First-principles data

formula & space group & theory & result \\
\hline
cubic Sr₆Sn₂N & Fm3̄m & r2SCAN meta-GGA & band gap pressure coefficient 30.2 meV/GPa; computed derivative of the band gap with respect to ln V -0.94 eV; computed direct-gap volume deformation potential aV -0.94 eV; normalized volume derivative of the magnetic moment, (V/M)(dM/dV) 0.16; bulk modulus 31.1 GPa \\
C13H17N3O & Cc & r2SCAN+rVV10 & band gap pressure coefficient -113 meV/GPa; computed derivative of the band gap with respect to ln V 1.34 eV; computed direct-gap volume deformation potential aV 1.22 eV; bulk modulus 11.8 GPa \\